ZrNi5Al4 in P4/mmm
functional: DFT (r2SCAN)
imaginary dielectric function ε<sub>2</sub> (interband only) at 0.5 eV: 39
imaginary dielectric function ε<sub>2</sub> (interband only) at 0.75 eV: 22
imaginary dielectric function ε<sub>2</sub> (interband only) at 1 eV: 17
imaginary dielectric function ε<sub>2</sub> (interband only) at 1.25 eV: 11
imaginary dielectric function ε<sub>2</sub> (interband only) at 1.5 eV: 9.2
imaginary dielectric function ε<sub>2</sub> (interband only) at 2 eV: 9.6

VCl5 in P-1
functional: r²SCAN+rVV10
C11: 26.6 GPa
C12: 6.3 GPa
C13: 9.9 GPa
C22: 28.1 GPa
C23: 8.4 GPa
C33: 31.9 GPa

Ba<sub>2</sub>SrSb<sub>2</sub> (010) in P2<sub>1</sub>/c, Ba-terminated, with Ba and Sr beneath
functional: r²SCAN+rVV10
γ<sub>surf</sub>: 0.62 J/m^2

OsPS in P2<sub>1</sub>/c
functional: DFT (r2SCAN)
Os RMS displacement per axis at 0 K: 0.024 Å
P RMS displacement per axis at 0 K: 0.040 Å
S RMS displacement per axis at 0 K: 0.039 Å

RbNa<sub>2</sub>BiCl<sub>6</sub> in R3
functional: r²SCAN+rVV10
m* of holes parallel to the (001) plane: 8.8 m0
hole eff. mass (c direction): 10 m0

La<sub>4</sub>NiGe in C2/c
functional: DFT (r2SCAN)
magnitude of e²qQ/h at the Ge site: 29.8 MHz
highest nuclear quadrupole resonance frequency of germanium: 4.95 MHz

Al<sub>5</sub>Ge in Cmmm
functional: DFT (r2SCAN)
C44: 25.5 GPa
C55: 29.2 GPa
C66: 28.4 GPa

GeAs<sub>2</sub>Te<sub>4</sub> in R-3m, arsenic monovacancy (V<sub>As</sub>)
functional: r²SCAN+rVV10 with HSE06 band edges
acceptor ionization energy (0/1-): 0.00 eV
(0/1-) defect level below the bottom of the conduction band: 0.45 eV
(1-/2-) defect level above the top of the valence band: 0.00 eV
(1-/2-) defect level below the bottom of the conduction band: 0.44 eV
(2-/3-) defect level above the top of the valence band: 0.01 eV
(2-/3-) defect level below the bottom of the conduction band: 0.44 eV

AgGa<sub>4</sub>Al<sub>5</sub> in C2/m
functional: DFT (r2SCAN)
Ag 4d projected DOS at the Fermi level (states/eV per Ag atom): 0.046
Ga 4s projected DOS at the Fermi level (states/eV per Ga atom): 0.096
Ga 4p projected DOS at the Fermi level (states/eV per Ga atom): 0.22
Al 3p projected DOS at the Fermi level (states/eV per Al atom): 0.21

VPt6Au in P4/mmm
functional: DFT (r2SCAN)
zz component of the V electric-field-gradient tensor in its principal axis system: -1.27 ×10²¹ V/m²
V-site field-gradient asymmetry parameter: 0.00
magnitude of e²qQ/h at the V site: 1.59 MHz
highest nuclear quadrupole resonance frequency of vanadium: 0.341 MHz

Ni6O7 in P-1
functional: r²SCAN+U shifted to the HSE06 gap
calculated absorption onset energy minus bandgap: 0.29 eV
direct optical absorption onset E<sub>onset</sub> at 10 μm⁻¹: 2.24 eV
direct contribution to the absorption coefficient at 589 nm: 6.1 per μm
maximum theoretical PV efficiency for a 0.5-micrometer-thick absorber (direct absorption only): 19.3 %

Ti<sub>2</sub>Pt in I4/mmm
functional: DFT-PBEsol
mean density of states in a window of roughly ±0.4 eV centred on E<sub>F</sub>: 0.731 states/eV per atom

TlRe3Se4Cl2 in P-1
functional: r²SCAN+rVV10 shifted to the HSE06 gap
refractive index n for 589 nm light polarised at 18° to the c axis: 3.17
n(589 nm) at 39° from the b axis: 3.29
refractive index n at 13° from [100] (λ = 589 nm): 3.52

Co<sub>3</sub>Ga in Immm
functional: DFT (r2SCAN)
reflectance (λ = 450 nm): 47 %
reflectance (λ = 550 nm): 53 %
reflectance (λ = 633 nm): 59 %
reflectance (λ = 650 nm): 60 %

kesterite Cu<sub>2</sub>ZnSnS<sub>4</sub>
functional: hybrid DFT (HSE06)
calculated smallest valence-to-conduction band separation at the same k-point: 1.43 eV
calculated E<sub>g</sub>^SOC: 1.43 eV
volumetric mass density: 4.51 g/cm3
decomposition energy (negative if stable): -19 meV/atom
experiment: density = 4.547 g/cm³ (kesterite, powder, X-ray density, X-ray diffraction)

Mg14GaSb in P-6m2
functional: DFT (r2SCAN)
average volume per atom: 22.0 Å³/atom